{"formula": "Cs2SrAs2O7", "sg": "C2/c", "xc": "DFT-r2SCAN", "E_hull [meV/atom]": 0.0, "E_coh per atom [eV atom⁻¹]": 4.46, "crystal density [g/cc]": 4.52}
{"formula": "Fe(OH)Br", "sg": "C2/m", "xc": "r2SCAN+U+rVV10", "E_hull [meV/atom]": 0.0, "crystal density [g/cc]": 4.31}